Calculated properties

Q: What does r²SCAN give for Mg2Hg2Se3S [Pm]?
A: The volume of the conventional unit cell is 215.4 Å³, the number of formula units Z is 1 and the volume per atom is 26.93 Å³.

Q: What does r²SCAN+U give for monoclinic CrC<sub>2</sub>O<sub>4</sub> [C2/m, No. 12]?
A: The cell volume is 177.4 Å³ and the number of formula units Z is 2.

Q: What does r²SCAN give for TbInSiO5 [P21/c]?
A: The conventional cell volume is 385.6 Å³ and the number of formula units Z is 4.

Task: estimate the r²SCAN+rVV10 result for Li3Fe5S8 [I-4].
Answer: volume of the unit cell (32 atoms) 611.8 Å³